Calculations on Ge3 Si3 Sn2 (space group Cm) with DFT-PBE yield a unit-cell volume (16 atoms) of 405.1 Å³ and a volume per atom of 25.32 Å³.
With DFT-r2SCAN, we obtain for AlB2-type TiB2 (space group P6/mmm) a unit-cell volume of 25.53 Å³ and a number of formula units Z of 1.
With PET-OMat-S (machine-learned potential), we obtain for Hf3 Sn1 (space group Pm-3n) a unit-cell volume of 174.7 Å³ and a number of formula units Z of 2.
Calculations on Ba5Ca (space group Amm2) with DFT-PBEsol yield a unit-cell volume (12 atoms) of 652.2 Å³.
With r²SCAN+rVV10, we obtain for Al1 C1 O1 Sc1 (space group P-3m1) a unit-cell volume of 92.64 Å³ and a number of formula units Z of 2.
Calculations on Pt2NiCuAl4 (space group Amm2) with DFT-PBE yield a unit-cell volume (16 atoms) of 220.3 Å³ and a volume per atom of 13.77 Å³.
With DFT-r2SCAN, we obtain for S5 Se2 Y5 (space group C2/m) a unit-cell volume of 571.7 Å³, a number of formula units Z of 2 and a volume per atom of 23.82 Å³.
Calculations on O1 V1 (space group P6_3/mmc) with DFT-HSE06 yield a unit-cell volume (8 atoms) of 79.84 Å³.